First-principles data

With PET-MAD-S 1.6 (machine-learned potential), we obtain for Pb$_{6}$S$_{3}$SeTe$_{2}$ [#12] a cell volume V (Z = 2) of 717.4 Å³.